Ag4LaSn4Y2 (Immm); r²SCAN; formation energy: -0.58 eV per atom
Sn2SbTe2 (R3m); r2SCAN+rVV10; formation energy: -0.21 eV per atom
F2OSi (Ama2); r²SCAN; formation energy: -3.26 eV per atom
O2Sn3Sr7 (Cmmm); r²SCAN; formation energy: -1.45 eV per atom
K3SrF5 (P21/m); r²SCAN; formation energy: -3.33 eV per atom
Al2Cu4MgMn (P4/mmm); GGA-PBEsol (remark: not the ground state); formation energy: -0.13 eV per atom
MnOS3Sr2 (P2); r²SCAN; formation energy: -2.00 eV per atom
CuMgScZn (F-43m); r²SCAN; formation energy: -0.27 eV per atom
BaFe8O24Sr7 (Pm-3m); r2SCAN+U; formation energy: -2.23 eV per atom
Ca6PdBi2 (P-62m); r2SCAN+rVV10; formation energy: -0.75 eV per atom
Ta0.25Sc0.75CoGe (Pnma), randomly substituted solid solution; r²SCAN; formation energy: -0.59 eV per atom
FKNb2O6Sr (Immm); r²SCAN; formation energy: -3.12 eV per atom
AlB4Mo2Ta (Pmmm); r²SCAN; formation energy: -0.60 eV per atom
Ag2GaCrO4 (P-3m1); r2SCAN+U; formation energy: -1.57 eV per atom
Ac2Se6SmTl3 (C2/m); r2SCAN+rVV10; formation energy: -1.62 eV per atom
O8Sr6Zr (Fm-3m); PBE0; formation energy: -3.00 eV per atom
LuYO3 (P63/mmc); r²SCAN; formation energy: -3.79 eV per atom
B4Cr3W2 (P21/c); r²SCAN; formation energy: -0.39 eV per atom
TiPdGe (P-62m); LDA; formation energy: -0.76 eV per atom
CeGa3Ir (I4mm); GGA-PBEsol; formation energy: -0.60 eV per atom
MnO3Y (P21/c); r2SCAN+U; formation energy: -2.96 eV per atom
CsMo3S3 (P63/m); r²SCAN; formation energy: -0.98 eV per atom
Ag3FrP2Rb2 (R-3m); r2SCAN+rVV10; formation energy: -0.40 eV per atom
BrClCuO2Sr2 (I4mm); AM05; formation energy: -2.14 eV per atom
O4SiSr2 (I4/mmm); PBEsol+D3; formation energy: -3.25 eV per atom [lab value: O4SiSr2 (phase not stated): formation enthalpy -2304.5 kJ/mol (298 K)]
Si4Y3 (Cmcm); r²SCAN; formation energy: -0.76 eV per atom
Ni3Se4Ta (P-43m); r²SCAN; formation energy: -0.50 eV per atom
La2N3Ru (Immm); r²SCAN; formation energy: -1.11 eV per atom
La3Pd (Pnma); r²SCAN; formation energy: -0.44 eV per atom
Cu3KRb2Sb2 (R-3m); GGA-PBEsol; formation energy: -0.14 eV per atom
CGe2Y4 (I4/mmm); r²SCAN; formation energy: -0.84 eV per atom
Cu2SiSr (P63/mmc); GGA-PBEsol; formation energy: -0.31 eV per atom